* trigonal TiSiC₂ (P3m1, No. 156): PET-MAD-S 1.6 (machine-learned potential) unit cell volume (Z = 2) 92.98 Å³
* trigonal AuBiNF (P3m1, No. 156): rev-vdW-DF2 unit cell volume 74.23 Å³, number of formula units Z 1, volume per atom 18.56 Å³